{"compound": "triclinic C2H14Cl2CuN10O14", "space_group": "P-1, triclinic", "method": "r²SCAN+rVV10", "conduction-band density-of-states effective mass [m0]": 16, "CB effective density of states at 300 K [per cm³]": 1.6e+21, "energy separation to the next conduction band of the same spin [eV]": 1.11, "energy offset to the CBM of the other spin channel [eV]": 1.12, "DOS effective mass m*_DOS (holes) [m0]": 14, "N_v at 300 K [per cm³]": 1.3e+21}
{"compound": "RbHI2", "space_group": "C2/c", "method": "r²SCAN+rVV10", "⟨d_NN⟩ (Rb site, 2-fold coordination) [Å]": 3.180}
{"compound": "Ag2Fe2Cl7", "space_group": "P21", "method": "r²SCAN+U+rVV10", "first-neighbor distance r(Fe–Cl) [Å]": 2.19, "first-neighbor distance r(Ag–Cl) [Å]": 2.49}
{"compound": "ReFeP", "space_group": "Pnma", "method": "r²SCAN", "elastic modulus c44 [GPa]": 180, "elastic modulus c55 [GPa]": 164, "elastic modulus c66 [GPa]": 209}
{"compound": "monoclinic C4H12Cl4Se2Te", "space_group": "P21/c, monoclinic", "method": "r²SCAN+rVV10", "compression modulus [GPa]": 12}
{"compound": "P4/nmm TmOI(001) on Fddd RuAl2(111), fit 2", "method": "r²SCAN+rVV10", "work of separation W_sep [J/m^2]": 0.275, "smallest cross-interface atomic separation [Å]": 3.18, "interfacial dipole shift [eV]": -0.805}
{"compound": "SrTiSb2", "space_group": "R-3m", "method": "PET-OMAD-S (machine-learned potential)", "G_VRH [GPa]": 28.99, "E_Hill [GPa]": 73.96, "elastic stiffness coefficient c11 [GPa]": 88.60, "elastic stiffness coefficient c12 [GPa]": 28.20, "elastic stiffness coefficient c13 [GPa]": 43.55, "elastic stiffness coefficient c33 [GPa]": 88.72}
{"compound": "TiMnNi2Pt2Al2", "space_group": "P-4m2", "method": "r²SCAN", "unscreened Drude ħω_p [eV]": 4.55, "minimum Drude plasma frequency over polarization directions [eV]": 2.90, "lowest plasmon energy ħω_pl [eV]": 17.39, "solar absorptance α_s (opaque) [%]": 46, "visible light transmittance of a 10 nm film [%]": 22, "width of the photon-energy range with hyperbolic dispersion [eV]": 0.00}
{"compound": "triclinic CoBO3", "space_group": "P-1, triclinic", "method": "r²SCAN+U", "conduction-band density-of-states effective mass [m0]": 24, "CB effective density of states at 300 K [per cm³]": 2.9e+21, "energy separation to the next conduction band of the same spin [eV]": 0.00, "effective hole mass [m0]": 3.7, "DOS effective mass m*_DOS (holes) [m0]": 7.6, "N_v at 300 K [per cm³]": 5.3e+20}
{"compound": "B6O", "space_group": "R-3m", "method": "optB88-vdW", "elastic stiffness coefficient c33 [GPa]": 458, "elastic stiffness coefficient c44 [GPa]": 178, "elastic stiffness coefficient c66 [GPa]": 232}
{"compound": "orthorhombic Nb12InGa3", "space_group": "Pmmm, orthorhombic", "method": "r²SCAN", "ε_1 at 633 nm": -1.3, "imaginary part of the dielectric function at 633 nm": 28}
{"compound": "CuInS2", "space_group": "Pna21", "system": "(010) surface, 7.7 Å film", "method": "r²SCAN", "E_surf [J/m^2]": 0.5}